First-principles data

AgAl5Se8 in P-42m, #111, (1 0 0)-oriented surface, top layer a half layer of AgAl2, then 2 Se, from the bulk band edges / HSE06 / surface electron affinity: 4.10 eV
Ge9C in Cm, #8, (0 1 0)-oriented surface, 7.7 Å thin film / r2SCAN / surface electron affinity: 4.60 eV
PbSnTe2 in R-3m, (11-20) surface, 11.2 Å film / LDA / surface electron affinity: 4.59 eV
InIrSe3 in R-3, (0001) surface, ending in 3 Se over Ir, from the bulk band edges / HSE06 / surface electron affinity: 5.58 eV
Rb4B9S9 in P-1, #2, (0 0 1)-oriented surface, top layer Rb, then S, from the bulk band edges / HSE06 / surface electron affinity: 0.68 eV
ordered WSe0.5S1.5 in P-6m2, #187, (0001)-oriented surface, top layer S, then W, S, S, W, S and Se, from the bulk band edges / r2SCAN+rVV10 / surface electron affinity: 4.18 eV
MnFeF5 in C2/c, #15, (1 0 -2)-oriented surface, top layer F, then MnFeF3, from the bulk band edges / HSE06 / surface electron affinity: 4.44 eV
Zr2(PO4)2(SeO4) in Cc, #9, (0 0 1)-oriented surface, top layer ZrO, then O, from the bulk band edges / r2SCAN / surface electron affinity: 4.12 eV
BaCuTaS4 in P2_1/m, #11, (1 1 -2)-oriented surface, top layer CuS, then BaS, from the bulk band edges / r2SCAN+rVV10 / surface electron affinity: 3.66 eV
Sr2N2Cl in C2/c, #15, (0 1 0)-oriented surface, 8.1 Å thin film / r2SCAN / surface electron affinity: 1.29 eV
ordered Ga0.875Al0.125Sb in F-43m, #216, (1 1 0)-oriented surface, top layer Ga4Sb4, then Ga3AlSb4, from the bulk band edges / HSE06 / surface electron affinity: 3.92 eV
Cu3VTe2Se2 in Cmm2, #35, (1 1 0)-oriented surface, top layer a half layer of Cu, then Te, from the bulk band edges / r2SCAN / surface electron affinity: 3.62 eV